DFT results

Within r2SCAN, an O vacancy (V(O)) in ferroelectric orthorhombic hafnia is found to have a (2+/1+) defect level above the top of the valence band of 2.96 eV, a (1+/0) defect level above the top of the valence band of 3.11 eV, a (0/1-) defect level above the top of the valence band of 4.47 eV and a (1-/2-) defect level above the top of the valence band of 4.70 eV.
Within r2SCAN+rVV10, Fr2YInBr6 [Fm-3m] is found to have an energy above hull (E_hull) of 34 meV per atom, a mass per unit volume of 4.65 g/cm^3 and a spin-orbit-corrected formation energy per atom of -1.819 eV atom⁻¹.
MnNiRh4Ga2 [P4/mmm] was studied in r2SCAN, where its ε′(633 nm) equals 2.0 and its ε″(633 nm) equals 25.
Sn2AgYS4 [P2/m] (uniaxially strained by -1% along [001]) was studied in PBEsol (remark: doubtful), where its average electronic part of the relative permittivity equals 13.55 and its orientationally averaged refractive index in the long-wavelength limit equals 3.682.
the 2D heterostructure GaSe/ZnPS3 was studied in HSE06 with r2SCAN's spin-orbit shift, where its calculated energy gap of ZnPS3 equals 3.43 eV and its calculated energy gap of GaSe equals 2.98 eV.
Within r2SCAN+rVV10, a-Te-Ge-Se-Ga (19 at.% Ge, 12 at.% Se and 11 at.% Ga, balance Te) (remark: a learned potential made the glass; its conductivities tend to be high) is found to have a Cahill-Pohl minimum thermal conductivity at 300 K of 0.26 W/mK, a Cahill–Pohl κ_min in the high-temperature limit of 0.26 W/mK, a longitudinal speed of sound of 2.32 km s⁻¹ and a shear wave speed of 1.28 km s⁻¹.
Hg3H2As2O8 [C2/c] was studied in r2SCAN+rVV10, where its electron effective mass at 4° from c* equals 0.36 m_e, its effective mass of electrons along the crystallographic b axis equals 1.1 m_e and its electron effective mass at 4° from the a axis equals 1.8 m_e.
The (100) surface of CaAg2GaS4 [I-42m] (13.6 Å film) was studied in HSE06 (remark: doubtful: it includes the strain energy of another functional's geometry), where its E_surf equals 0.32 J/m2.